First-principles data

Formula  Symmetry  Method  Result
C2H8NBr  P21/m  r2SCAN+rVV10  average net Bader charge per C atom 0.13 e; average net Bader charge per H atom 0.20 e; average net Bader charge per N atom -1.14 e; average net Bader charge per Br atom -0.74 e
Sc4MgFe  F-43m  r²SCAN  average net Bader charge per Sc atom 1.01 e; average net Bader charge per Mg atom -0.55 e; average net Bader charge per Fe atom -3.06 e
Rb3UPu2S6  C2/m  r2SCAN+rVV10  average net Bader charge per Rb atom 0.79 e; average net Bader charge per U atom 2.00 e; average net Bader charge per Pu atom 1.78 e; average net Bader charge per S atom -1.32 e
SrCu5P3  Cmcm  r²SCAN  average net Bader charge per Sr atom 1.43 e; average net Bader charge per Cu atom 0.24 e; average net Bader charge per P atom -0.88 e
LaRuIr2Ga4  R-3m  r²SCAN  average net Bader charge per La atom 1.54 e; average net Bader charge per Ru atom -0.45 e; average net Bader charge per Ir atom -1.31 e; average net Bader charge per Ga atom 0.38 e
KLiTiI6  P312  r2SCAN+rVV10  average net Bader charge per K atom 0.83 e; average net Bader charge per Li atom 0.90 e; average net Bader charge per Ti atom 1.75 e; average net Bader charge per I atom -0.58 e
Na4Al3Ge3O12Br  P-43n  r²SCAN  average net Bader charge per Na atom 0.89 e; average net Bader charge per Al atom 2.57 e; average net Bader charge per Ge atom 2.52 e; average net Bader charge per O atom -1.50 e; average net Bader charge per Br atom -0.86 e
Cu5O2(PO4)2  P-1  r²SCAN  average net Bader charge per Cu atom 1.22 e; average net Bader charge per P atom 3.87 e; average net Bader charge per O atom -1.39 e